Computed values

According to the study of adsorption in HSE06 (starting from r2SCAN's structures), the (110) face of orthorhombic Mg2BaO3 (Cmc21) (remark: at this coverage) has a HSE06 adsorption energy of H of 0.309 eV. At the the study of adsorption in HSE06 (starting from r2SCAN's structures) level, the (0001) face of rhombohedral CuIr (R-3m) shows a HSE06 adsorption energy of H of -0.43 eV, a CO adsorption energy (HSE06) of -0.84 eV and a HSE06 adsorption energy difference E_ads(H) − E_ads(CO) of 0.41 eV.